First-principles data

(0 1 0) Ba3Sb4O surface (#14), outermost layer BaSb, subsurface 2 Sb by r2SCAN+rVV10 => outer atoms move out from slab middle (Sb) 0.15 Å, outer atoms move out from slab middle (Ba) -0.20 Å
NbHf (#227) by DFT-PBEsol => density of states within about 0.2 eV of the Fermi level 1.623 states/eV per atom, mean Fermi velocity 4.296 10⁵ m/s